Simulation summary

crystal  space group  theory  optimally tuned short-range exact-exchange fraction [%]  quadratic spread of the Wannier function used to tune the functional [Å²]
YAlGeO<sub>5</sub>  Pbam  an optimally tuned hybrid (PBE-based)  31.5  1.26